La$_{12}$In$_{3}$Al (P4/mmm, no. 123) was studied in DFT-PBEsol, where its cell volume V equals 484.1 Å³ and its number of formula units Z equals 1. LiTiIrSn (F-43m, no. 216) was studied in PET-OMat-S (machine-learned potential), where its volume of the conventional unit cell (Z = 4) equals 251.9 Å³ and its volume per atom equals 15.75 Å³. CdHg$_{3}$S$_{4}$ (I-42m, no. 121) was studied in DFT-PBEsol, where its conventional cell volume equals 405.5 Å³ and its number of atoms in the cell equals 16. Within DFT-PBE, antifluorite rubidium telluride is found to have a cell volume of 644.8 Å³ and a number of formula units Z of 4. Cs4OI2 (I4/mmm) was studied in r²SCAN+rVV10, where its volume of the unit cell equals 635.2 Å³, its number of formula units Z equals 2 and its volume per atom equals 45.37 Å³. MnPd$_{2}$O$_{6}$ (P-31m, no. 162) was studied in rVV10, where its unit cell volume (9 atoms) equals 102.4 Å³ and its volume per atom equals 11.37 Å³. Within DFT-r2SCAN, TbRu2Si2 (I4/mmm) is found to have a volume of the unit cell (10 atoms) of 165.7 Å³ and a volume per atom of 16.57 Å³. ZrTiO4 (P2/c) was studied in DFT-PBE, where its unit cell volume (12 atoms) equals 157.3 Å³. Within DFT-PBE, LaGeNO$_{2}$ (Pmma, no. 51) is found to have a conventional cell volume (10 atoms) of 117.9 Å³ and a volume per atom of 11.79 Å³. ZrNbInC (P-3m1, no. 164) was studied in MACE-MPA-0 (machine-learned potential), where its cell volume (8 atoms) equals 138.3 Å³. Fe2Mo3O12 (P-1) was studied in r²SCAN+U, where its cell volume equals 503.9 Å³ and its number of formula units Z equals 2. K$_{2}$CoAs$_{2}$ (Cmcm, no. 63) was studied in r²SCAN+rVV10, where its cell volume V equals 550.0 Å³, its number of formula units Z equals 4 and its volume per atom equals 27.50 Å³. Within r²SCAN+rVV10, V$_{3}$As$_{2}$Se$_{3}$ (P1, no. 1) is found to have a unit cell volume of 319.8 Å³, a number of formula units Z of 2 and a volume per atom of 19.99 Å³. Within r²SCAN+D3(BJ), AgCuSi (P-6m2) is found to have a conventional cell volume of 42.89 Å³, a number of formula units Z of 1 and a volume per atom of 14.30 Å³. Within vdW-DF2, V5InC2 (Immm) is found to have a cell volume V of 206.1 Å³ and a number of atoms in the cell of 16. Pd$_{8}$Cd (I4/mmm, no. 139) was studied in DFT-r2SCAN, where its volume of the unit cell equals 277.2 Å³ and its number of atoms in the cell equals 18.